First-principles data

Er3BiMgSe3 [Pm-3m]; r2SCAN+rVV10; unit cell volume 198.0 Å³; number of atoms in the cell 8; volume per atom 24.75 Å³
TiO2 [P42/nmc]; GGA-PBE; unit-cell volume (6 atoms) 61.29 Å³; volume per atom 10.22 Å³
KLa4P3Te2 [R-3m]; HSE06; conventional cell volume (hexagonal axes, Z = 3) 949.2 Å³
TaMoN [P4/nmm]; r²SCAN; unit-cell volume 74.34 Å³; number of atoms in the cell 6
IrN2 [P21/c]; r²SCAN; unit cell volume (12 atoms) 109.9 Å³
Be3Cu5S6Se2 [P3m1]; r²SCAN; unit cell volume (Z = 1) 269.3 Å³
Ti10Mo6N15 [Im-3m]; r²SCAN; volume of the conventional unit cell 610.1 Å³; number of formula units Z 2
Ni4Mg3In5 [P-43m]; PET-OMat-S (machine-learned potential); unit-cell volume (12 atoms) 235.1 Å³
tetragonal FeTe [P4/nmm]; HSE06+D3 (remark: D3 may have made this false); conventional cell volume 96.36 Å³; number of formula units Z 2
Zr2B2N [R-3m]; r²SCAN; unit cell volume (hexagonal axes, 30 atoms) 330.3 Å³; volume per atom 11.01 Å³
willemite-II Si3N4; PET-OMAD-S+D3(BJ) (machine-learned potential); unit cell volume 265.5 Å³; number of formula units Z 4; volume per atom 9.482 Å³
Mg5In5Sn2 [C2/m]; r²SCAN; conventional cell volume 567.8 Å³; number of atoms in the cell 24; volume per atom 23.66 Å³
rock salt VN [Fm-3m]; r²SCAN; unit cell volume (Z = 4) 71.36 Å³
TaAl5 [Amm2]; LDA; unit-cell volume 189.9 Å³; number of atoms in the cell 12; volume per atom 15.83 Å³
NaLaIn2Cl6 [R3]; AM05; unit cell volume (hexagonal axes) 979.8 Å³; number of formula units Z 3
hexagonal close-packed K; GGA-PBE (remark: doubtful); volume of the conventional unit cell 144.4 Å³; number of atoms in the cell 2; volume per atom 72.18 Å³
Sr2Ga3Si [P-6m2]; r²SCAN; volume of the unit cell 148.7 Å³; number of formula units Z 1
MoCu [Pmma]; N12; conventional cell volume 54.35 Å³; number of formula units Z 2
TlCdSbCl6 [P312]; r2SCAN+rVV10; unit cell volume (9 atoms) 274.2 Å³
ZnHgSeTe [Pmm2]; GGA-PBE; volume of the unit cell 119.9 Å³; number of formula units Z 1; volume per atom 29.96 Å³
ordered W0.5Mo0.5O3 [P21/m]; r2SCAN+rVV10; cell volume 215.5 Å³; number of atoms in the cell 16
RbAlBiH [P3m1]; r²SCAN; unit cell volume 112.6 Å³; number of atoms in the cell 4
SmPd2Al3 [P6/mmm]; B3LYP; volume of the conventional unit cell 110.2 Å³; number of atoms in the cell 6
MgPt2In [I4/mmm]; r2SCAN-L; unit cell volume 134.4 Å³; number of atoms in the cell 8
antiperovskite Sr3SnO [Pm-3m]; LDA; unit cell volume (5 atoms) 127.4 Å³; volume per atom 25.49 Å³
TiIrRhSn [I-4m2]; HSE06; volume of the unit cell 123.5 Å³; number of atoms in the cell 8
CdSnS2 [P4/mmm]; HSEsol; volume of the conventional unit cell 85.98 Å³; number of atoms in the cell 4
YNi2Al3 [P6/mmm]; HSE06; unit cell volume 94.32 Å³; number of formula units Z 1
β-NbRu; GGA-PBE; unit cell volume 31.93 Å³; number of atoms in the cell 2
BaZn2(BO3)2 [P212121]; r²SCAN; cell volume V (Z = 4) 555.7 Å³
VRh [Cmmm]; GGA-PBE; volume of the unit cell (Z = 4) 109.2 Å³
defect chalcopyrite CdGa2S4 [I-4]; LDA; volume of the conventional unit cell (14 atoms) 300.4 Å³; volume per atom 21.46 Å³